orthorhombic CaZrO3 (Pnma) | DFT (r2SCAN) | unit-cell volume 258.0 Å³ | number of atoms in the cell 20